Calculations on BaVO3Cl (Pnma) with r2SCAN yield a mean atomic volume of 17 Å3/atom.

Calculations on Sc2Mg2Ag2AuZn (P-4m2) with r2SCAN yield a D(EF) with spin-orbit interaction of 0.55 per eV per atom.

Calculations on BaBe13 (Fm-3c) with r2SCAN yield a bare Drude plasma energy of 2.62 eV, an energy of the lowest plasmon mode of 14.68 eV, an opaque-surface solar absorptance α_sol of 47 %, a luminous transmittance T_lum for a 10 nm thin film of 30 % and a mean interband ε″ (800–2500 nm) of 34.

Calculations on Mg6InGa6 (Immm) with r2SCAN yield a hyperbolic spectral bandwidth Δ(ħω) of 0.00 eV and a mean interband ε″ (800–2500 nm) of 73.

With r2SCAN, we obtain for CaSiN2 (Pbca) an avg. on-site spring constant k of Ca of 127 N/m, an avg. on-site spring constant k of Si of 544 N/m and an avg. on-site spring constant k of N of 330 N/m.

Calculations on TiCuAuIn (F-43m) with r2SCAN yield a ⟨V_Bader⟩(Ti) of 11.0 Å³, a ⟨V_Bader⟩(Cu) of 15.6 Å³, a ⟨V_Bader⟩(Au) of 22.8 Å³ and a ⟨V_Bader⟩(In) of 17.1 Å³.

Calculations on Ti3WAl2 (P4/mmm) with PET-OMat-S (machine-learned potential) yield a lowest optical phonon frequency at Γ (imaginary shown as negative) of 136.4 cm^-1.

With r2SCAN+SOC, we obtain for BaCdPF (P4/nmm) a Seebeck coefficient S (undoped, DOS scattering, 900 K) of -764 μV/K.

With r2SCAN, we obtain for rock-salt HfC (Fm-3m) (T/K = 300) (remark: metallic, and in good metals electrons carry most of the heat; the lattice part leaves out scattering by electrons, so may be too high) a Wiedemann–Franz electronic thermal conductivity at room temperature of 56 W/(m K), a phonon thermal conductivity (κph) of 72 W/(m K), a κL (isotopically pure) of 84 W/(m K), a lattice thermal conductivity of a polycrystal with 100 nm grains of 35 W/(m K), a phonon thermal diffusivity Dph of 29 mm²/s, a CV per unit volume of 2.51 MJ/(m³ K) and a heat-capacity-weighted anharmonic linewidth (% of frequency) of 0.57. Measurements on it find a thermal conductivity of 22.15 W/(m K) (rock salt).

With PBEsol, we obtain for Cs2MoOI5 (I4mm) (remark: not the ground state; without LO-TO splitting) a top zone-centre optical mode of 962 cm^-1.

With r2SCAN, we obtain for CsCl-type CoSi (Pm-3m) a total magnetic moment per atom of 0.5 μB per atom.

With r2SCAN shifted to the HSE06 gap, we obtain for SrBiVO5 (P-1) a n(589 nm) at 27° from the a axis of 2.07, an index of refraction at 589 nm for light polarized 33° from the c-axis of 2.10 and a n(589 nm) at 36° from the b axis of 2.15.